DFT results

At the a thermal average over PBEsol's bands (fitted to HSE06's) level, wurtzite BeO shows an n-type conductivity effective mass from HSE06 bands of 0.591 m_e.

According to SevenNet-0 (machine-learned potential), Ga4PAs2Sb (space group I-4, tetragonal) (-3% [110] uniaxial strain, lateral dimensions fixed) has a frequency of the lowest Γ-point optical mode (negative values denote imaginary frequencies) of 71.47 cm^-1.

According to HSE06 hybrid DFT, In4NPAs2 (space group P-42m, tetragonal) (remark: without LO-TO splitting) has a highest phonon wavenumber at q = 0 (without LO–TO splitting) of 429 cm^-1.

According to SevenNet-l3i5 (machine-learned potential), SrCa2P2 (space group P-3m1, trigonal) has a frequency of the lowest Γ-point optical mode (negative values denote imaginary frequencies) of 98.93 cm^-1.

According to SevenNet-l3i5 (machine-learned potential), CsRb3Cu2O4 (space group Amm2, orthorhombic) has a frequency of the lowest Γ-point optical mode (negative values denote imaginary frequencies) of 47.78 cm^-1.

At the r2SCAN meta-GGA level, ZrRhPdZn (space group I-4m2) shows an ε2^inter(0.5 eV) of 17, an ε2^inter(0.75 eV) of 17, an ε2^inter(1 eV) of 30, an ε2^inter(1.25 eV) of 29, an ε2^inter(1.5 eV) of 24 and an ε2^inter(2 eV) of 21.

At the r2SCAN meta-GGA level, FeCo2CuN (space group P4/mmm, tetragonal) shows a magnetic moment on the iron atom of 2.57 μ_B, a magnetic moment on the cobalt atom of 1.49 μ_B, a magnetic moment on the copper atom of 0.05 μ_B and a magnetic moment on the nitrogen atom of 0.09 μ_B.

At the r2SCAN meta-GGA level, CaMg2N2 (space group P-3m1) shows a net magnetic moment μ of 0.0 Bohr magnetons per atom.

At the r2SCAN meta-GGA level, Y2Cu2O2SeS (space group P4mm, tetragonal) shows a Fröhlich polaron constant α of conduction electrons of 1.18, an Eb (electron polaron) of 44 meV, an electron effective mass including polaronic renormalisation of 0.43 m_e, a hole–LO-phonon Fröhlich coupling αh of 2.13, a hole-polaron binding energy Eb of 82 meV and a hole polaron effective mass of 1.5 m_e.

According to r2SCAN+rVV10, CaYRh (space group I4mm, tetragonal) has a N(EF) of 0.46 per eV per atom.

According to r2SCAN meta-GGA, Mg2PdF8 (space group C2/m, monoclinic) has a F_vib(50 K) of 60 meV/atom, a F_vib(100 K) of 58 meV/atom, a F_vib(200 K) of 49 meV/atom, a F_vib(298 K) of 32 meV/atom, a F_vib(600 K) of -59 meV/atom and a F_vib(1000 K) of -235 meV/atom.

According to r2SCAN+U, CeOCl (space group P4/nmm) has a conduction-band effective mass of 1.70 m_e.